Calculated properties

Task: estimate the r2SCAN meta-GGA result for SrBa₂B₆O₁₂ (R3̄c).
Answer: max. phonon frequency 1539 cm^-1, first moment of the normalized phonon density of states 567 cm^-1, Debye temperature from the mean lattice vibrational frequency 1088 K, maximum phonon gap width Δω_max 187 cm^-1, zero-point energy (ZPE) 105.5 meV atom⁻¹ and constant-volume specific heat capacity at 298 K 0.511 J/(g K)

Task: estimate the r2SCAN+D3(BJ)-ATM result for a (100) slab of Zn₂Rh₂Sr (I4/mmm) (thickness t = 10.6 Å).
Answer: γ_surf 1.40 J/m2

Q: What does r2SCAN meta-GGA give for SnZrRh₂ (Pmmn)?
A: The interband contribution to ε_2 at 3 eV is 15 and the interband contribution to ε_2 at 5 eV is 13.

Q: What does r2SCAN+U give for FeMg₂TeO₆ (P1)?
A: The AFM–PM transition temperature T_N is 4.9 K, the magnetic ordering temperature in the mean-field approximation is 8.1 K and the Curie-Weiss temperature θ_CW is -1.5 K.

Q: What does r2SCAN meta-GGA give for Zn₃IrSr₂Ge₄ (P4̄m2)?
A: The width of the hyperbolic region is 0.00 eV and the average interband ε₂ between 800 and 2500 nm is 33.

Q: What does r2SCAN+rVV10 give for C28H28CoN2O12 (P-1)?
A: The V_zz(N) is -2.08 ×10²¹ V/m², the EFG asymmetry parameter η at the N site is 0.12, the N quadrupolar coupling magnitude is 1.03 MHz, the maximum nitrogen nuclear quadrupole resonance (NQR) frequency is 0.805 MHz, the V_zz(Co) is 11.0 ×10²¹ V/m² and the EFG asymmetry parameter η at the Co site is 0.22.

Task: estimate the r2SCAN+rVV10 result for amorphous Si71Sr19La10 oxide (remark: a learned potential made the glass).
Answer: dens. 3.28 g/cc

Q: What does r2SCAN meta-GGA give for CaRhGe (P4/nmm)?
A: The λ at the reflectance dip is 420 nm and the reflectivity at the dip is 37 %.